{"formula": "Ga1 In1 Na2 Se4", "sg": "P2/m", "xc": "hybrid DFT (HSE06)", "formation energy per atom [eV per atom]": -0.92}
{"formula": "As1 In6 P5", "sg": "P-4m2", "xc": "PET-OMAD-S (machine-learned potential)", "volume [Å3/atom]": 25.9}
{"formula": "Rb2 Te2 Yb1", "sg": "Ibam", "xc": "r²SCAN+rVV10", "formation energy per atom [eV per atom]": -1.38}
{"formula": "Zn2GeSiN4", "sg": "I-42m", "xc": "hybrid DFT (HSE06)", "volume [Å3/atom]": 10.7}